Simulation summary

calcium orthostannate (Pbam), interstitial hydrogen atom (H$_{i}$), under the most favorable growth conditions for the defect by r²SCAN with HSE06 band edges => E$_{form}$ at the VBM (q = +1) -1.69 eV, E$_{form}$ at the VBM (q = -1) 5.53 eV
NaBa$_{3}$TaO$_{6}$ (R$\bar{3}$c), tantalum monovacancy (V$_{Ta}$), under the most favorable growth conditions for the defect by r²SCAN with HSE06 band edges (remark: further charges may be stable) => E$_{form}$ at the VBM (q = +2) 2.18 eV, E$_{form}$ at the VBM (q = +1) 3.40 eV, E$_{form}$ at the VBM (q = 0) 4.69 eV, E$_{form}$ at the VBM (q = -1) 6.27 eV, E$_{form}$ at the VBM (q = -2) 8.24 eV, E$_{form}$ at the VBM (q = -3) 10.19 eV
ferroelectric orthorhombic hafnium oxide, hafnium interstitial (Hf$_{i}$), under the most favorable growth conditions for the defect by r²SCAN with HSE06 band edges (remark: further charges may be stable) => E$_{form}$ at the VBM (q = +4) -9.63 eV, E$_{form}$ at the VBM (q = +3) -6.05 eV, E$_{form}$ at the VBM (q = +2) -1.99 eV, E$_{form}$ at the VBM (q = +1) 2.00 eV, E$_{form}$ at the VBM (q = 0) 6.33 eV
YZnAsO (P4/nmm), yttrium monovacancy (V$_{Y}$), under the most favorable growth conditions for the defect by r²SCAN with HSE06 band edges => E$_{form}$ at the VBM (q = 0) 4.81 eV, E$_{form}$ at the VBM (q = -1) 4.82 eV, E$_{form}$ at the VBM (q = -2) 4.85 eV, E$_{form}$ at the VBM (q = -3) 4.93 eV
GaGeTe (R-3m), F on Te's site, in the growth that favours it most by r²SCAN+rVV10 with HSE06 band edges (remark: further charges may be stable) => E$_{form}$ at the VBM (q = +1) 1.67 eV, E$_{form}$ at the VBM (q = 0) 1.81 eV, E$_{form}$ at the VBM (q = -1) 1.88 eV, E$_{form}$ at the VBM (q = -2) 3.39 eV, E$_{form}$ at the VBM (q = -3) 3.99 eV
ordered ZnGe$_{0.5}$Si$_{0.5}$N$_{2}$ (P2$_{1}$), aluminum atom occupying a germanium lattice site (Al$_{Ge}$), in equilibrium with the host's decomposition products by r²SCAN with HSE06 band edges (remark: further charges may be stable) => E$_{form}$ at the VBM (q = 0) 2.20 eV, E$_{form}$ at the VBM (q = -1) 2.80 eV
Rb2CuTaSe4 (Fddd), Dy on Cu's site, in the growth that favours it most by r²SCAN+rVV10 with HSE06 band edges => E$_{form}$ at the VBM (q = +1) 2.37 eV, E$_{form}$ at the VBM (q = 0) 3.58 eV, E$_{form}$ at the VBM (q = -1) 6.05 eV, E$_{form}$ at the VBM (q = -2) 9.35 eV
Ca$_{5}$Sn$_{2}$As$_{6}$ (Pbam), tin antisite on the calcium site (Sn$_{Ca}$), at (0.12, 0.24, 0), Wyckoff 4g, synthesis conditions most conducive to this defect by r²SCAN+rVV10 with HSE06 band edges (remark: further charges may be stable) => E$_{form}$ at the VBM (q = +2) 0.87 eV, E$_{form}$ at the VBM (q = +1) 0.70 eV, E$_{form}$ at the VBM (q = 0) 0.68 eV